DFT results

[MACE-MPA-0 (machine-learned potential)] YNi2Ga (P6_3/mmc): volume of the unit cell (8 atoms) = 133.5 Å³
[vdW-DF-cx] La2ZnO2 (I4/mmm): volume of the unit cell (10 atoms) = 212.8 Å³
[DFT (PBEsol)] Cd4HgTe5 (R3m): volume of the unit cell (hexagonal axes) = 1029 Å³, number of formula units Z = 3
[r2SCAN+rVV10] Pb5S2I6 (C2/m): volume of the unit cell = 929.4 Å³, number of atoms in the cell = 26, volume per atom = 35.75 Å³
[SevenNet-0+D3(BJ) (machine-learned potential)] brownmillerite Sr2In2O5: volume of the unit cell (Z = 4) = 569.5 Å³, volume per atom = 15.82 Å³
[DFT (r2SCAN)] Fe4Ti3Si (Im-3m): volume of the unit cell = 191.3 Å³, number of atoms in the cell = 16
[r2SCAN+rVV10] ZnSnGePAs (P1): volume of the unit cell = 108.3 Å³, number of formula units Z = 1, volume per atom = 21.65 Å³
[DFT (r2SCAN)] zinc metasilicate (ZnSiO3) (Pnma): volume of the unit cell = 165.0 Å³, number of atoms in the cell = 20